Computed values

compound & symmetry & theory & result \\
\hline
CdZnSnO4 & P2/m, no. 10 & r2SCAN & unit cell volume 168.4 Å³; number of atoms in the cell 14; volume per atom 12.03 Å³ \\
CaMnSn & P4/nmm & PBE & unit cell volume (Z = 2) 148.2 Å³ \\
CeMn(AsO4)2 & I-4m2 & r2SCAN+U & unit cell volume 310.6 Å³; number of formula units Z 2 \\
cubic perovskite strontium metagermanate & - & vdW-DF2 & unit cell volume 60.80 Å³; number of atoms in the cell 5 \\
Ca3PBrCl2 & P4/mmm, no. 123 & r2SCAN & unit cell volume (7 atoms) 190.2 Å³ \\
Ti4Nb2C3N3 & Pm & PBEsol & unit cell volume 120.1 Å³; number of atoms in the cell 12 \\
Te (tellurium) & P3121, no. 152 & LDA & unit cell volume 96.27 Å³; number of atoms in the cell 3; volume per atom 32.09 Å³ \\
ordered Al0.6Ga0.4P0.4As0.6 & Cm, no. 8 & SevenNet-0 (machine-learned potential) & unit cell volume 448.5 Å³; number of atoms in the cell 20 \\
beta-plumbous fluoride & - & r2SCAN & unit cell volume (Z = 4) 207.6 Å³ \\
monoclinic hafnium(IV) oxide & - & BEEF-vdW & unit cell volume 141.0 Å³; number of formula units Z 4 \\
K2CaTiSe4 & P1 & PBEsol & unit cell volume 630.1 Å³; number of formula units Z 3 \\
MnCrF7 & P-1 & r2SCAN+U+rVV10 & unit cell volume 203.2 Å³; number of atoms in the cell 18 \\
Co3Zn & Pm-3m & r2SCAN & unit cell volume 45.68 Å³; number of formula units Z 1; volume per atom 11.42 Å³ \\
Al5As4P & P21 & r2SCAN+rVV10 & unit cell volume 444.8 Å³; number of formula units Z 2 \\
Ba2Pb & Pnma, no. 62 & r2SCAN & unit cell volume (Z = 4) 544.1 Å³ \\
A15 V3Sn & - & rVV10 & unit cell volume 123.4 Å³; number of atoms in the cell 8 \\